According to r2SCAN meta-GGA, CuCmS2 (P2_1/c) has an energy above the ground-state hull of 0.0 meV per atom, a cohesion energy of 4.93 eV atom⁻¹, a volumetric mass density of 8.04 g/cm3, a M_tot of 0.00 μB per formula unit and an energy of formation including the spin-orbit interaction of -1.517 eV atom⁻¹.